* Ba2FN (R-3m, rhombohedral): diffusion Monte Carlo on cohesion (with LDA's fixed nodes) cohesive energy E_coh from diffusion quantum Monte Carlo 4.31 eV/atom